Task: estimate the r²SCAN result for the trigonal BaAg2MgV2O8(0001) surface (#147) (terminated by half a layer of Ba, with O beneath).
Answer: energy of the lowest unoccupied surface state below the CBM 0.24 eV and direction-averaged surface stress (tensile positive) 0.6 N/m

Task: estimate the r²SCAN result for KBe2AsH2 (Cmcm).
Answer: average Bader volume of K 22.2 Å³, average Bader volume of Be 2.2 Å³, average Bader volume of As 42.2 Å³ and average Bader volume of H 13.0 Å³

Task: estimate the r²SCAN+U result for triclinic KCu2SnF8 (#2).
Answer: electron occupation of the 3p subshell per potassium atom 6.0, barycentre of the filled part of the K 3p band referenced to the Fermi energy -13.16 eV, electron occupation of the 3d subshell per copper atom 9.5, barycentre of the filled part of the Cu 3d band referenced to the Fermi energy -3.00 eV, electron occupation of the 5s subshell per tin atom 0.5 and barycentre of the filled part of the Sn 5s band referenced to the Fermi energy -10.00 eV

Task: estimate the r²SCAN result for orthorhombic MgHf2O5 (#63) (at 300 kelvin).
Answer: 50% thermal conductivity accumulation frequency at 100 nm grain size 79 cm⁻¹ and 90% thermal conductivity accumulation frequency at 100 nm grain size 278 cm⁻¹

Q: What does PBEsol with spin–orbit coupling give for tetragonal ordered Hf0.5Ti0.5N (#141)?
A: The electron-phonon coupling strength is 0.83, the percentage of the electron-phonon coupling constant λ from the three lowest branches is 18 %, the critical temperature for superconductivity is 12 K, the superconducting critical temperature Tc (anisotropic calculation) is 12 K, the Tc (McMillan) is 13 K and the Allen-Dynes superconducting critical temperature is 13 K.

Task: estimate the optB86b-vdW result for monoclinic ordered Ge0.75Sn0.25 (#12) (remark: doubtful: it includes the strain energy of another functional's geometry).
Answer: formation energy per atom 0.03 eV/atom

Q: What does HSE06 with spin–orbit coupling give for electrons in wurtzite AlN (P63mc)?
A: The thermopower at 600 K for a doping level of 1e+18 cm⁻³ is -431 μV/K, the thermopower at 600 K for a doping level of 1e+19 cm⁻³ is -239 μV/K and the thermopower at 600 K for a doping level of 1e+20 cm⁻³ is -84 μV/K.

Q: What does HSE06 give for Zn incorporated on the Ga sublattice neighboring Be incorporated on the Ga sublattice in beta-Ga2O3 (#12) (remark: the host may rearrange around Be_Ga–Zn_Ga(+1))?
A: The (+1/0) donor level above the valence band is 0.54 eV and the (+1/0) donor level below the conduction band is 3.64 eV.

Q: What does rMS-RPBEl give for orthorhombic ordered SrPtSi0.5Ge2.5 (#38) (remark: doubtful: it includes the strain energy of another functional's geometry)?
A: The formation energy per atom is -0.65 eV/atom.

Task: estimate the r²SCAN result for orthorhombic Ir2Rh4Al3Sn3 (#47).
Answer: calculated bandgap 0.00 eV

Q: What does r²SCAN give for orthorhombic LaNiGeSi (#63)?
A: The La-5d N(EF) per eV per La atom is 0.49, the La-4f N(EF) per eV per La atom is 0.081, the Ni-3d N(EF) per eV per Ni atom is 0.40, the Ge-4s N(EF) per eV per Ge atom is 0.028, the Ge-4p N(EF) per eV per Ge atom is 0.24 and the Si-3p N(EF) per eV per Si atom is 0.24.

Task: estimate the r²SCAN result for orthorhombic CaAg (#63).
Answer: electron occupation of the 4d subshell per silver atom 9.9 and barycentre of the filled part of the Ag 4d band referenced to the Fermi energy -5.13 eV

Q: What does r²SCAN with HSE06 band edges give for F incorporated on the O sublattice in wolframite-type GaTaO4 (4g site at (0.23, 0.11, 0.92))?
A: The emission bandwidth at 300 K for hole capture by a center of charge 0 is 0.70 eV.

Q: What does r²SCAN with HSE06 band edges give for a Sr-site vacancy in orthorhombic Sr2SnO4 (#64)?
A: The zero-phonon energy for electron capture at a centre of charge -1 is 3.00 eV, the Franck–Condon shift for electron capture at charge -1 is 1.10 eV, the average phonon energy for electron capture in charge state -1 is 44 meV, the lower limit of the Huang-Rhys parameter for electron capture at q = -1 is 25.1, the classical barrier for nonradiative electron capture in the -1 charge state is 0.82 eV and the photoluminescence peak energy for radiative recombination of a conduction-band electron with the defect in charge state -1 is 1.90 eV.

Task: estimate the r²SCAN+U result for Ba3CrHf2O9 (C2/m).
Answer: max. atomic-sphere spin moment ms 1.72 μB

Q: What does HSE06 with spin–orbit coupling give for p-type carriers in hexagonal HfBe5 (#191)?
A: The thermopower at 900 K for a doping level of 1e+18 cm⁻³ is 19 μV/K, the thermopower at 900 K for a doping level of 1e+19 cm⁻³ is 19 μV/K, the thermopower at 900 K for a doping level of 1e+20 cm⁻³ is 19 μV/K and the thermopower at 900 K for a doping level of 1e+21 cm⁻³ is 21 μV/K.

Task: estimate the r²SCAN result for tetragonal Ca4Al6O12(SO4) (#82).
Answer: VB1–VB2 splitting 0.00 eV

Task: estimate the HSE06 result for O vacancy in MgAl2O4 spinel (Fd-3m) (remark: further charges may be stable).
Answer: zero-phonon energy for electron capture at a centre of charge +2 3.72 eV and average phonon energy for electron capture in charge state +2 64 meV

Q: What does r²SCAN+rVV10 give for dashkovaite (C2H6MgO6)?
A: The C46 is -3.3 GPa.

Task: estimate the r²SCAN+rVV10 with HSE06 band edges result for a Br-site vacancy in monoclinic Hg2As3Br (#15) (in the growth regime where the defect forms most readily).
Answer: energy of defect formation with the Fermi level at the gap centre 0.36 eV

Task: estimate the r²SCAN result for tetragonal Cr2Ni9Pd (#123).
Answer: average Bader charge of Cr 0.84 e, average Bader charge of Ni -0.14 e and average Bader charge of Pd -0.39 e

Q: What does r²SCAN+rVV10 give for P63/mmc Nb2AlC(0001) on P-4m2 Ga2AsP(112) [zincblende (110)] (remark: this method failed a lab check: work of separation)?
A: The W_sep is 3.28 J/m².

Q: What does r²SCAN give for the cubic Na6SnBr8(210) surface (#225)?
A: The specific surface energy is 0.21 J/m².

Task: estimate the PET-MAD-S 1.6 (machine-learned potential) result for orthorhombic Ti2BC (#38).
Answer: formation energy per atom -0.84 eV/atom

Task: estimate the r²SCAN with HSE06 band edges result for vanadium incorporated on the Mo sublattice in orthorhombic MoO3 (#33).
Answer: unpaired-electron count n_unp at a net charge of +2 1, unpaired-electron count n_unp at a net charge of +1 0.00 and unpaired-electron count n_unp at a net charge of -1 0.00

Q: What does r²SCAN give for tetragonal Ti5GaSb2 (#140)?
A: The compression modulus is 128 GPa.

Q: What does r²SCAN with spin–orbit coupling give for tetragonal Mn3Pd4Zn (#139)?
A: The mL(Pd) with spins along the c direction is 0.007 μB and the m_orb(Pd) for M ∥ a is 0.008 μB.

Q: What does r²SCAN give for LaAgGaAl2 (Imm2)?
A: The G is 51.2 GPa, the tensile modulus is 127 GPa, the Poisson's ratio (μ) is 0.24, the calculated density is 5.93 g/cm3, the bulk modulus (K) is 80.8 GPa and the AU is 0.19.

Task: estimate the a fit to the RPA's screening (on r²SCAN's bands) result for SrCa(O2)2 (C2).
Answer: inverse screening length μ 1.43 Å⁻¹

Task: estimate the r²SCAN+U result for triclinic Ag6CuF12 (#2).
Answer: mean atomic volume 14.2 A^3/atom

Q: What does PBEsol give for MnP-type WP?
A: The electronic density of states near the Fermi level (within about 0.2 eV) is 0.396 states/eV per atom.

Task: estimate the r²SCAN result for hexagonal Tb2RhSi3 (#194).
Answer: zz component of the Rh electric-field-gradient tensor in its principal axis system 11.3 ×10²¹ V/m², asymmetry parameter η of the Rh EFG tensor 0.00, zz component of the Si electric-field-gradient tensor in its principal axis system -1.93 ×10²¹ V/m² and asymmetry parameter η of the Si EFG tensor 0.44